DFT results

Crystal; Symmetry; Theory; Sommerfeld parameter γ [mJ/(mol K²)]
tetragonal N3Ti2W2; I4/mmm, No. 139; PBEsol+DMFT; 6.125
rhombohedral CoIrNi2Sc4; R-3m, No. 166; PBEsol+DMFT; 12.952